First-principles data

GGA-PBE predicts that rock-salt CsCl has a volume of the unit cell (8 atoms) of 354.0 Å³.